Sn$_3$Pb$_3$S$_2$Se$_4$ (space group C2)
functional: SOGGA
remark: doubtful: the cell and its end members may not have kept one structure
energy of mixing from Pb3SSe2 and Sn3SSe2 in the Immm structure: 1.357 meV/atom